DFT results

Cs<sub>2</sub>In<sub>7</sub>Bi (space group P-4m2, #115) was studied in r²SCAN, where its resistivity times mean free path along worst axis equals 141 ×10⁻¹⁶ Ω m².
Within r²SCAN, LiAl(PO4)(OH) (space group P-1) is found to have an electron Frohlich coupling of 2.08, an electron polaron binding of 200 meV, an electron polaron mass of 0.77 m_e, a hole Frohlich coupling of 6.29 and a mean longitudinal polar phonon of 94 meV.
Ag<sub>3</sub>Sn<sub>4</sub> (space group R-3m, #166) was studied in HSE (remark: without LO-TO splitting), where its highest zone-center phonon frequency equals 166 cm-1.
glassy As<sub>0.23</sub>Se<sub>0.77</sub> was studied in r²SCAN+rVV10 (remark: a learned potential made the glass; its conductivities tend to be high), where its Cahill-Pohl minimum thermal conductivity at 300 K equals 0.24 W/(m K), its Cahill-Pohl minimum thermal conductivity at high temperature equals 0.24 W/(m K), its longitudinal speed of sound equals 2.05 km/s and its transverse speed of sound equals 1.07 km/s.
V<sub>2</sub>MoCr (space group R-3m, #166) was studied in r²SCAN, where its reflectance (450 nm) equals 58 %, its reflectance (550 nm) equals 59 %, its reflectance (633 nm) equals 58 % and its reflectance (650 nm) equals 58 %.
Within r²SCAN, In<sub>3</sub>Ga<sub>3</sub>Sn<sub>8</sub> (space group Immm, #71) is found to have a states at the Fermi level of 0.49 per eV per atom.
chalcopyrite-type CuPN<sub>2</sub> was studied in r²SCAN, where its volume equals 9.5 Å³/atom.
MgO (space group P6<sub>3</sub>/mmc, #194) (at T = 300 K) was studied in r²SCAN, where its lattice thermal conductivity equals 22 W/(m K), its isotopically pure lattice thermal conductivity equals 24 W/(m K), its lattice thermal conductivity in 100 nm grains equals 17 W/(m K), its lattice thermal diffusivity equals 6.7 mm²/s, its isochoric heat capacity equals 3.28 MJ/(m³ K) and its heat capacity weighted anharmonic linewidth percent of frequency equals 0.97. As measured, MgO (Fm-3m) has a thermal conductivity of 38 W/(m K) (polycrystal, 311 K, spectroscopically pure).